Calculated properties

| Formula | Symmetry | Case | Functional | Result |
|---|---|---|---|---|
| YAu contact on ZnSe (001) | - | - | r2SCAN | interfacial energy per unit area (γ$_{int}$) -0.99 J m⁻² |
| NiPtSb4 | P2/m | (110) surface, ending in 2 Sb over NiPt | r2SCAN | work function φ 4.80 eV |
| α-lithium orthoborate | - | Zn-for-Li substitution (ZnLi), 4e (0.22, 0.02, 0.89), under optimal growth conditions for forming this defect | r2SCAN with HSE06 band edges | defect formation energy at the valence band maximum (q = +1) -2.45 eV; defect formation energy at the valence band maximum (q = 0) 3.14 eV; defect formation energy at the valence band maximum (q = -1) 8.13 eV; defect formation energy at the valence band maximum (q = -2) 15.06 eV; defect formation energy at the valence band maximum (q = -3) 21.71 eV |
| GaPt$_{2}$Fe | I4/mmm | uniaxial strain ∥ [001]: -1% | PBEsol | lattice constant a 3.914 angstrom; unit cell dimension c 7.253 angstrom; volumetric mass density 15.41 g/cm3; mean NN distance 2.668 angstrom; minimum first-shell distance around Pt 2.668 angstrom; longest center-to-vertex distance in the Pt coordination polyhedron 2.768 angstrom |
| CaAl2As2 | R-3m | - | r2SCAN | d$_{NN}$(Al–As) 2.52 angstrom; d$_{NN}$(Ca–As) 3.00 angstrom |
| Sc3SnC | Pm-3m | - | PBEsol + spin-orbit coupling | highest phonon energy ħω_max 69 meV |
| cerium oxytelluride | I4/mmm | - | r2SCAN | K/G 1.96; compressional wave velocity 4.19 km/s; transverse sound velocity 2.31 km/s; average sound speed v$_{avg}$ 2.57 km/s; Debye characteristic temperature 275 K; κ$_{L}$,min 0.63 W/(m K) |
| Ga5N2PAs2 | R3m | -2.4% biaxial strain in the (0001) plane, other dimensions held | PET-OMat-S (machine-learned potential) | strain energy 12.49 meV/atom; average in-plane normal stress (+ tensile, − compressive) -4.857 GPa |